DFT results

crystal & space group & system & method & result \\
\hline
(Bi$_{0.75}$Sb$_{0.25}$)$_{2}$S$_{3}$ & Pnma & substitutionally disordered alloy & r2SCAN+rVV10 & alloy formation energy relative to the end members 0.2 meV/atom; symmetric Margules parameter W 0.003 eV per shared site; D$_{calc}$ 6.24 g/cm³; excess volume relative to Vegard's law 0.2 % \\
Pt3Ge0.5Al0.5 & I4/mcm & random alloy & r2SCAN & alloy formation energy relative to the end members -5.3 meV/atom; symmetric Margules parameter W -0.084 eV per shared site; D$_{calc}$ 17.55 g/cm³; excess volume relative to Vegard's law 0.1 % \\
TaVC & P-3m1 & substitutionally disordered alloy & r2SCAN & alloy formation energy relative to the end members 52.8 meV/atom; symmetric Margules parameter W 0.317 eV per shared site; D$_{calc}$ 10.89 g/cm³; excess volume relative to Vegard's law 1.5 % \\
MnIr$_{0.75}$Rh$_{0.25}$ & P4/mmm & substitutionally disordered alloy & r2SCAN & alloy formation energy relative to the end members 1.6 meV/atom; symmetric Margules parameter W 0.017 eV per shared site; net spin magnetic moment per atom 0.00 μB per atom; D$_{calc}$ 13.77 g/cm³; excess volume relative to Vegard's law -1.2 % \\
CdGe(As$_{0.75}$P$_{0.25}$)$_{2}$ & I-42d & substitutionally disordered alloy & r2SCAN+rVV10 & alloy formation energy relative to the end members 3.2 meV/atom; symmetric Margules parameter W 0.034 eV per shared site; D$_{calc}$ 5.37 g/cm³; excess volume relative to Vegard's law -0.1 % \\